Task: estimate the r2SCAN+rVV10 result for Ge31As38Se31 glass (at.%) (remark: a learned potential made the glass; this method failed its lab check; its conductivities tend to be low).
Answer: Allen-Feldman thermal conductivity (600 K) 0.191 W/(m K)